Computed values

- rock-salt ZrB: PBE conventional cell volume (Z = 4) 117.9 Å³, volume per atom 14.74 Å³
- Ni2RhAl3 [P3m1]: r2SCAN+rVV10 cell volume V (Z = 1) 77.88 Å³